Computed values

rhombohedral PdPbF6 (R-3, #148) (under biaxial strain of +2% in the (0001) plane) was studied in G0W0+BSE, where its energy of the lowest bright exciton equals 4.563 eV and its refractive index at 589 nm with excitons equals 1.835.